LuZr2N3 [P-3m1], spin-orbit: if heavy; the Boltzmann equation for a metal (on r²SCAN's electron-phonon coupling, with PBEsol's spin-orbit correction); ρ_ph(300 K) 21.04 μΩ cm; electrical resistivity due to phonon scattering at 300 K in the direction of highest conductivity (r²SCAN plus any spin-orbit coupling correction) 18.75 μΩ cm; resistivity anisotropy ρ_max/ρ_min (r2SCAN, with any spin-orbit correction) 1.48; conduction-electron mean free path at 300 K calculated with r2SCAN plus any correction for spin-orbit interaction 6.0 nm; electron transport relaxation time τ_tr at 300 K (Drude model, r2SCAN, incl. any SOC correction) 6.4 fs; r2SCAN resistivity of a square wire of width 8 nm at 300 K, including any spin-orbit correction 29.5 μΩ cm
Zr3C2Bi [P63/mmc], spin-orbit: if heavy; the Boltzmann equation for a metal (on r²SCAN's electron-phonon coupling, with PBEsol's spin-orbit correction); ρ_ph(300 K) 22.28 μΩ cm; electrical resistivity due to phonon scattering at 300 K in the direction of highest conductivity (r²SCAN plus any spin-orbit coupling correction) 16.29 μΩ cm; resistivity anisotropy ρ_max/ρ_min (r2SCAN, with any spin-orbit correction) 5.20; conduction-electron mean free path at 300 K calculated with r2SCAN plus any correction for spin-orbit interaction 7.2 nm; electron transport relaxation time τ_tr at 300 K (Drude model, r2SCAN, incl. any SOC correction) 9.5 fs; r2SCAN resistivity of a square wire of width 8 nm at 300 K, including any spin-orbit correction 25.7 μΩ cm